Crystal	Space group	Functional	E_f [eV/atom]
orthorhombic PdTe4	Pmna, orthorhombic	r2SCAN+rVV10	-0.1
monoclinic Ni2NaP3O10	P21/m, monoclinic	r2SCAN+U	-2.2